DFT results

1. lanthanum platinum arsenide (LaPt3As) (P4/nmm): DFT (r2SCAN) occupation n_5d per La atom 2.0, band center ε_5d − EF of occupied La states -3.44 eV, occupation n_4f per La atom 0.2, band center ε_4f − EF of occupied La states -2.38 eV, occupation n_5d per Pt atom 8.9, band center ε_5d − EF of occupied Pt states -3.48 eV
2. Pd-Cu-Ag compound PdCuAg2 (P4/mmm): DFT (r2SCAN) occupation n_4d per Pd atom 9.5, band center ε_4d − EF of occupied Pd states -2.25 eV, occupation n_3d per Cu atom 9.8, band center ε_3d − EF of occupied Cu states -2.11 eV, occupation n_4d per Ag atom 9.9, band center ε_4d − EF of occupied Ag states -4.66 eV
3. rubidium sodium neptunium oxide (RbNa2Np2O7) (P-1): r²SCAN+U occupation n_4p per Rb atom 5.9, DOS-weighted average of E − E_VBM over occupied Rb 4p states -9.67 eV, occupation n_6d per Np atom 1.6, DOS-weighted average of E − E_VBM over occupied Np 6d states -3.71 eV, occupation n_5f per Np atom 3.6, DOS-weighted average of E − E_VBM over occupied Np 5f states -1.86 eV
4. Nb-Mn-Pt compound NbMn3Pt12 (P4/mmm): DFT (r2SCAN) occupation n_4d per Nb atom 4.1, band center ε_4d − EF of occupied Nb states -3.95 eV, occupation n_3d per Mn atom 5.5, band center ε_3d − EF of occupied Mn states -2.91 eV, occupation n_5d per Pt atom 9.0, band center ε_5d − EF of occupied Pt states -3.58 eV
5. La-Ru-Au compound La2RuAu (Amm2): DFT (r2SCAN) occupation n_5d per Au atom 9.5, band center ε_5d − EF of occupied Au states -4.98 eV
6. filled skutterudite PrFe4Sb12: DFT (r2SCAN) occupation n_5d per Pr atom 2.3, band center ε_5d − EF of occupied Pr states -3.15 eV, occupation n_3d per Fe atom 7.1, band center ε_3d − EF of occupied Fe states -1.75 eV, occupation n_5s per Sb atom 1.7, band center ε_5s − EF of occupied Sb states -9.44 eV
7. C7H5BiMoO2 (C2/c): r²SCAN+rVV10 occupation n_6s per Bi atom 1.8, DOS-weighted average of E − E_VBM over occupied Bi 6s states -9.90 eV, occupation n_6p per Bi atom 3.0, DOS-weighted average of E − E_VBM over occupied Bi 6p states -1.35 eV, occupation n_2p per O atom 4.5, DOS-weighted average of E − E_VBM over occupied O 2p states -6.46 eV
8. La2IrTe (R3m): r²SCAN+rVV10 occupation n_5d per La atom 2.0, band center ε_5d − EF of occupied La states -2.71 eV, occupation n_4f per La atom 0.2, band center ε_4f − EF of occupied La states -2.17 eV, occupation n_5d per Ir atom 8.1, band center ε_5d − EF of occupied Ir states -2.41 eV
9. Ba-Rh-Ag-Au compound Ba8RhAgAu2 (P2/m): DFT (r2SCAN) occupation n_5p per Ba atom 6.0, band center ε_5p − EF of occupied Ba states -14.48 eV, occupation n_4d per Rh atom 9.1, band center ε_4d − EF of occupied Rh states -1.88 eV, occupation n_4d per Ag atom 9.9, band center ε_4d − EF of occupied Ag states -5.25 eV
10. Cr(Se2O5)(HSeO3) (Pnma): r²SCAN+U occupation n_3d per Cr atom 4.0, DOS-weighted average of E − E_VBM over occupied Cr 3d states -2.09 eV, occupation n_1s per H atom 0.3, DOS-weighted average of E − E_VBM over occupied H 1s states -7.20 eV, occupation n_4p per Se atom 2.1, DOS-weighted average of E − E_VBM over occupied Se 4p states -5.41 eV
11. GaGeAt (Cmcm): r²SCAN+rVV10 occupation n_4p per Ge atom 2.8, DOS-weighted average of E − E_VBM over occupied Ge 4p states -3.51 eV, occupation n_6p per At atom 5.0, DOS-weighted average of E − E_VBM over occupied At 6p states -3.39 eV
12. barium gold indium nitride (Ba6AuIn2N) (P21/c): DFT (r2SCAN) occupation n_5p per In atom 3.1, band center ε_5p − EF of occupied In states -0.66 eV, occupation n_2p per N atom 4.8, band center ε_2p − EF of occupied N states -1.94 eV
13. Sc-Ir-Ga compound Sc2Ir2Ga3 (C2/m): DFT (r2SCAN) occupation n_4p per Ga atom 2.3, band center ε_4p − EF of occupied Ga states -3.64 eV
14. lithium scandium tin germanide (Li3Sc3SnGe2) (P-62m): DFT (r2SCAN) occupation n_3d per Sc atom 1.8, band center ε_3d − EF of occupied Sc states -1.78 eV, occupation n_5s per Sn atom 1.4, band center ε_5s − EF of occupied Sn states -7.56 eV, occupation n_5p per Sn atom 3.8, band center ε_5p − EF of occupied Sn states -1.99 eV
15. Pb(IO3)2 (P21/c): DFT (r2SCAN) occupation n_2p per O atom 4.9, DOS-weighted average of E − E_VBM over occupied O 2p states -2.37 eV
16. Ta-Ni-Ga compound Ta2Ni2Ga (Cmmm): DFT (r2SCAN) occupation n_4p per Ga atom 2.5, band center ε_4p − EF of occupied Ga states -3.68 eV
17. Sc-Ir compound Sc3Ir (Pnma): DFT (r2SCAN) occupation n_3d per Sc atom 1.8, band center ε_3d − EF of occupied Sc states -1.80 eV, occupation n_5d per Ir atom 8.1, band center ε_5d − EF of occupied Ir states -3.17 eV
18. C12H14CdCl2N2 (P21/c): r²SCAN+rVV10 occupation n_2p per N atom 3.5, DOS-weighted average of E − E_VBM over occupied N 2p states -3.70 eV, occupation n_1s per H atom 0.7, DOS-weighted average of E − E_VBM over occupied H 1s states -5.06 eV, occupation n_4d per Cd atom 10, DOS-weighted average of E − E_VBM over occupied Cd 4d states -6.19 eV
19. Ba2In2Si3O10S (Pca21): DFT (r2SCAN) occupation n_5p per Ba atom 5.9, DOS-weighted average of E − E_VBM over occupied Ba 5p states -10.57 eV, occupation n_5s per In atom 0.6, DOS-weighted average of E − E_VBM over occupied In 5s states -5.37 eV, occupation n_5p per In atom 0.9, DOS-weighted average of E − E_VBM over occupied In 5p states -4.16 eV
20. Sc-Zr-Ru-Bi compound Sc3Zr3RuBi2 (P-62m): DFT (r2SCAN) occupation n_3d per Sc atom 1.8, band center ε_3d − EF of occupied Sc states -1.42 eV, occupation n_4d per Zr atom 3.1, band center ε_4d − EF of occupied Zr states -1.73 eV, occupation n_4d per Ru atom 7.3, band center ε_4d − EF of occupied Ru states -2.69 eV
21. Cs2Tl12O7 (P-3): r²SCAN+rVV10 occupation n_2p per O atom 4.9, DOS-weighted average of E − E_VBM over occupied O 2p states -2.12 eV
22. V-Co-Ni-Al compound VCoNiAl (F-43m): DFT (r2SCAN) occupation n_3p per Al atom 2.7, band center ε_3p − EF of occupied Al states -3.88 eV
23. Y-Pd-Ga compound YPdGa2 (Cmcm): DFT (r2SCAN) occupation n_4d per Y atom 2.0, band center ε_4d − EF of occupied Y states -2.49 eV, occupation n_4d per Pd atom 9.2, band center ε_4d − EF of occupied Pd states -3.51 eV, occupation n_4s per Ga atom 1.1, band center ε_4s − EF of occupied Ga states -6.69 eV
24. BaAu2As2 (P21/m): DFT (r2SCAN) occupation n_4p per As atom 4.0, band center ε_4p − EF of occupied As states -3.32 eV
25. lithium lead magnesium chloride (LiPbMgCl5) (C2/c): r²SCAN+rVV10 occupation n_6s per Pb atom 2.0, DOS-weighted average of E − E_VBM over occupied Pb 6s states -5.87 eV, occupation n_6p per Pb atom 1.1, occupation n_3p per Cl atom 5.7, DOS-weighted average of E − E_VBM over occupied Cl 3p states -1.41 eV
26. lanthanum ytterbium sulfide (LaYbS3) (Pnma): DFT (r2SCAN) occupation n_3p per S atom 4.7, DOS-weighted average of E − E_VBM over occupied S 3p states -1.82 eV
27. GdPt2 (Fd-3m): DFT (r2SCAN) occupation n_5d per Gd atom 2.1, band center ε_5d − EF of occupied Gd states -3.20 eV, occupation n_4f per Gd atom 7.1, band center ε_4f − EF of occupied Gd states -5.61 eV, occupation n_5d per Pt atom 8.9, band center ε_5d − EF of occupied Pt states -3.62 eV
28. V-Ni-Ga compound V3NiGa4 (Pmn21): DFT (r2SCAN) occupation n_3d per V atom 4.0, band center ε_3d − EF of occupied V states -1.61 eV, occupation n_3d per Ni atom 8.9, band center ε_3d − EF of occupied Ni states -1.89 eV, occupation n_4s per Ga atom 1.1, band center ε_4s − EF of occupied Ga states -7.08 eV
29. Ni-Cu-Zn compound NiCu3Zn2 (C2/m): DFT (r2SCAN) occupation n_3d per Ni atom 9.1, band center ε_3d − EF of occupied Ni states -1.71 eV, occupation n_3d per Cu atom 9.8, band center ε_3d − EF of occupied Cu states -3.19 eV, occupation n_3d per Zn atom 10, band center ε_3d − EF of occupied Zn states -7.76 eV
30. C17H15ClO2S (P-1): r²SCAN+rVV10 occupation n_2p per C atom 2.8, DOS-weighted average of E − E_VBM over occupied C 2p states -4.74 eV, occupation n_1s per H atom 0.7, DOS-weighted average of E − E_VBM over occupied H 1s states -5.19 eV, occupation n_2p per O atom 4.4, DOS-weighted average of E − E_VBM over occupied O 2p states -3.92 eV
31. Ti-Fe-Pd compound TiFe2Pd9 (P4/mmm): DFT (r2SCAN) occupation n_3d per Ti atom 2.7, band center ε_3d − EF of occupied Ti states -2.59 eV, occupation n_3d per Fe atom 6.3, band center ε_3d − EF of occupied Fe states -4.19 eV, occupation n_4d per Pd atom 9.3, band center ε_4d − EF of occupied Pd states -3.02 eV
32. Y-Pd-Ga-Sn compound Y2Pd4Ga3Sn (P-4m2): DFT (r2SCAN) occupation n_4d per Y atom 1.8, band center ε_4d − EF of occupied Y states -2.42 eV, occupation n_4d per Pd atom 9.3, band center ε_4d − EF of occupied Pd states -3.60 eV, occupation n_4s per Ga atom 1.2, band center ε_4s − EF of occupied Ga states -6.80 eV